First-principles data

1. Ag₃In₂V₃O₁₂ (space group Ia3̄d, No. 230), temperature: 300: Boltzmann equation in PET-MAD, on a structure that the potential relaxed and DFT didn't κC/(κP + κC) at 300 K (phonon BTE, ML potential) 52.24 %, relative contribution of four-phonon processes to the scattering of heat-carrying modes at 300 K, from the Boltzmann transport equation with a machine-learned potential 10.6 %, cutoff MFP giving half of the total lattice thermal conductivity at 300 K by the BTE with a machine-learned force field 13.6 nm, phonon thermal conductivity along a at 300 K from the BTE with MLIP force constants 1.24 W/m·K, BTE-calculated LTC along the b axis at 300 K using a machine-learning force field (MLFF) 1.24 W/m·K, lattice thermal conductivity along the c axis at 300 K (BTE, MLIP) 1.24 W/m·K
2. AgAu₃Cu₂Sn₂ (space group Pm, No. 6), neutral Cu vacancy (next to 1 Ag, 3 Au, 2 Cu and 4 Sn), supercell of 32 atoms: HISS DOS near EF (about ±0.4 eV) 0.261 states/eV per atom
3. PrMg(100)/tetragonal ZrO₂(001) stack: r2SCAN+rVV10 (remark: this method failed a lab check: work of separation) work per unit area to separate the interface into two free surfaces 1.54 J/m²
4. Ba2YMn3O7 (space group Pmmm): PBEsol atomic volume 13.0 Å3/atom
5. SrRh₃BAs (space group Cmcm, No. 63): r2SCAN real part of the dielectric function at 633 nm 2.4, absorptive part ε2 of the complex permittivity for 633 nm light 19
6. K₂Y(CO₃)(PO₄) (space group P2₁/m, No. 11): r2SCAN main component Vzz of the EFG tensor at C 2.98 ×10²¹ V/m², (Vxx − Vyy)/Vzz at the C site 0.37, main component Vzz of the EFG tensor at P -1.02 ×10²¹ V/m², (Vxx − Vyy)/Vzz at the P site 0.15
7. Sc₆Al₂O (space group Fm3̄m, No. 225): r2SCAN atomic volume 19.1 Å3/atom
8. ScCu₇O₁₂ (space group Im3̄, No. 204), ε_biax = -1.5% in the (110) plane: r2SCAN DOS near EF (about ±0.4 eV) 0.361 states/eV per atom, energy difference ΔE with respect to the unstrained lattice 4.502 meV per atom, ⟨σ∥⟩ (tension positive) -5.024 GPa
9. ordered Rb₀.₅K₀.₅TlTe (space group P3̄m1, No. 164): r2SCAN+rVV10 shifted to the HSE06 gap calculated onset energy in excess of the band gap Eg 0.40 eV, direct absorption onset at α = 10 μm⁻¹ 2.47 eV, absorption coefficient at 589 nm from direct transitions 1.8 per μm, maximum theoretical PV efficiency for a 0.5-micrometer-thick absorber (direct absorption only) 15.9 %
10. ordered GaSb₀.₁₂₅As₀.₈₇₅(110) (space group F4̄3m, No. 216): r2SCAN surface energy per unit area 0.67 J/m²
11. B₂CTe (space group I4̄2d, No. 122): LDA bulk modulus B 183 GPa
12. In2Sn3S7 (space group P21/m): r2SCAN E_form -0.56 eV per atom
13. KAcTe₂ (space group P6₃/mmc, No. 194): r2SCAN+rVV10 density 5.27 g/cm³, formation energy with respect to competing phases 14 meV per atom, crystal binding energy relative to isolated atoms 4.19 eV per atom
14. LiMgAuSe2 (space group Pccm): PBEsol E_form -0.84 eV per atom
15. TiMnAu₄ (space group C2/m, No. 12): HSE06 lowest Γ-point phonon frequency excluding acoustic modes (imaginary reported as negative) 65.84 cm-1
16. BaInGaF6 (space group P3m1), Er on In's site: DD-RSH-CAM (remark: further charges may be stable; 4f levels left out) trap level Et − Ev (+2/0) 3.58 eV, trap depth Ec − Et (+2/0) 2.77 eV
17. C₃₄H₂₆ (space group P1̄, No. 2): HSE06 calculated energy band gap 2.41 eV
18. Y₃Rh₂Si₄ (space group C2/m, No. 12): r2SCAN Fermi-level density of states 0.46 per eV per atom
19. ordered W₀.₅Mo₀.₅ (space group P2₁/m, No. 11): r2SCAN atomic volume 15.8 Å3/atom
20. Mg14NiBi (space group P-6m2): r2SCAN lightness (L*) 92, redness (a*) -1, CIELAB b* -1, C* value in CIELAB color space 1
21. CsBe₄Sb₃ (space group P4/mmm, No. 123): mBEEF atomic volume 23.7 Å3/atom
22. Ba₃TiNb₂O₉ (space group P3̄m1, No. 164): r2SCAN+U Ba-5d N(EF) per eV per Ba atom 0.036, Ti-3d N(EF) per eV per Ti atom 1.00, Nb-4d N(EF) per eV per Nb atom 0.90, O-2p N(EF) per eV per O atom 0.040
23. CaLa₂GeO₆ (space group R3̄, No. 148): HSE06 calculated energy band gap 6.28 eV
24. GdMgBO₄ (space group Pnma, No. 62): r2SCAN calculated energy band gap 4.55 eV
25. Rb₂PdSe₁₆ (space group P4̄b2, No. 117): r2SCAN+rVV10 shifted to the HSE06 gap refractive index for 589 nm light polarised normal to the c axis 3.80, c-axis refractive index at 589 nm 3.74
26. BaAg₃Si (space group P4/nmm, No. 129): r2SCAN (remark: metallic, and in good metals electrons carry most of the heat) K/G 2.77, longitudinal speed of sound 3.61 km/s, transverse elastic wave velocity vt 1.78 km/s, average acoustic velocity 2.00 km/s, Debye temperature θD 209 K, κL,min 0.49 W/m·K
27. Sc₄C₇ (space group P2₁/c, No. 14): r2SCAN ρλ along the worst axis 695 ×10⁻¹⁶ Ω m²
28. Sr₇Ir₄O₁₅ (space group P2₁, No. 4): r2SCAN electron effective mass 1.70 mₑ
29. LiSnN (space group C2/m, No. 12): HSE06 calculated energy band gap 0.00 eV
30. CuZnSiPSe2 (space group I-42d): HSE06 calculated minimum direct band gap 1.92 eV
31. Li₂Fe₃SbO₈(101̄0) (space group P6₃mc, No. 186): r2SCAN+U surface energy per unit area 0.86 J/m²
32. filled β-Mn-type Mo₃Pt₂N(001), 3.4 Å thick film: HSE06 vacuum work function 4.58 eV